First-principles data

* β-BaP2O6: r2SCAN field gradient Vzz (Ba) -7.13 ×10²¹ V/m², field gradient's asymmetry (Ba) 0.98, quadrupole coupling size (Ba) 40.7 MHz, highest NQR line (Ba) 23.4 MHz
* ordered Mg0.5Zn0.5S (space group #115), point defect F_S, in the growth environment that most promotes this defect: r2SCAN with HSE06 band edges formation energy with Fermi level at valence band top (charge +1) -1.04 eV, formation energy with Fermi level at valence band top (charge -1) 5.00 eV
* Rb4Zn2PbSn (space group Amm2): LDA mean electron mass 0.21 electron masses
* CrMnFe6 (space group #166): r2SCAN log moment slope with log volume 0.99, hydrostatic bulk modulus 127 GPa
* Zr3SnO4F6 (space group #225): r2SCAN electron density of states mass 3.3 m_e, effective density of conduction states at 300 K 1.5e+20 per cm³, distance to the next conduction band 0.65 eV, hole mass 0.85 m_e, hole density of states mass 0.84 m_e, effective density of valence states at 300 K 1.9e+19 per cm³
* Pd4Sb (space group #87): r2SCAN elastic constant (C16) -36.2 GPa
* AgBiFe2O6(O2) (space group #1): r2SCAN+U distance to the next valence band of its spin 0.27 eV
* ZnTe, interstitial antimony (Sb_i) diffusion, zinc-blende, +1 charge state: RPA+ on r2SCAN's orbitals (remark: this method missed its lab check) migration barrier (in all three dimensions) 0.73 eV
* Ca2RhPt3 (space group #166): r2SCAN shear modulus 70.3 GPa, Young's modulus 182 GPa, Poisson ratio 0.29, density 11.6 g/cm³, hydrostatic bulk modulus 148 GPa, universal anisotropy index 0.25
* film of CaAu5 on Si (111): r2SCAN interface energy 0.16 J/m²
* Li3Ca2NbO6 (space group #12): r2SCAN nearest neighbours (Nb–O) 2.00 Å, nearest neighbours (Li–O) 2.02 Å, nearest neighbours (Ca–O) 2.31 Å
* Y2Os3In (space group #166): revTPSS energy of formation -0.1 eV per atom
* ordered PbTe0.8S0.2 (space group #166): r2SCAN+rVV10 nearest neighbours (Pb–S) 3.03 Å, nearest neighbours (Pb–Te) 3.23 Å
* Cs5KSb2 (space group P-6m2): LAK (remark: doubtful: it includes the strain energy of another functional's geometry) energy of formation -0.5 eV per atom
* anti-rutile Ti2N, ε_biax = -1% in the (110) plane: r2SCAN density of states within about 0.2 eV of the Fermi level 0.449 states/eV per atom, energy relative to the unstrained cell 3.963 meV/atom, mean in-plane stress, positive in tension -5.260 GPa
* BaHfSi3O9(11-20) surface (space group #188), terminated by a half layer of Si2O4, with O beneath, from the bulk band edges: HSE06 surface ionization energy 8.7 eV
* CaHf4Zn5 (space group #123): PET-OMAD-S (machine-learned potential) volume 18 Å³ per atom
* SrSbO2Te (space group #63): r2SCAN energy above hull 86 meV/atom, cohesive energy 4.22 eV/atom, density 5.37 g/cm³, formation energy with spin-orbit coupling -1.756 eV/atom
* MnNi2Cu (space group #139): PET-OMat-S (machine-learned potential) energy of formation -0.1 eV per atom
* Rh2MnAl (space group #123): WC density of states within about 0.2 eV of the Fermi level 0.474 states/eV per atom, mean Fermi velocity 2.970 10⁵ m/s, spin polarisation near the Fermi level 74.14 %, largest spin moment on one atom 3.435 μB
* VPdAl2 (space group P4/mmm): r2SCAN electrons per atom (filled shells, V 3d) 4.0, band centre from the Fermi level (filled shells, V 3d) -1.71 eV, electrons per atom (filled shells, Pd 4d) 9.3, band centre from the Fermi level (filled shells, Pd 4d) -4.12 eV, electrons per atom (filled shells, Al 3p) 2.3, band centre from the Fermi level (filled shells, Al 3p) -3.85 eV
* La3Mg2Pd6 (space group #229): r2SCAN energy of formation -0.8 eV per atom
* DyV6Sn6 (space group #191): r2SCAN unscreened plasma energy of free electrons 2.04 eV, least unscreened plasma energy over polarisations 1.75 eV, lowest plasmon 16.82 eV, sunlight absorbed by an opaque piece 47 %, daylight through a 10 nm film 30 %, width of hyperbolic range 0.00 eV
* Ta2SnS2Se4 (space group #156): r2SCAN+D3(BJ) volume 23 Å³ per atom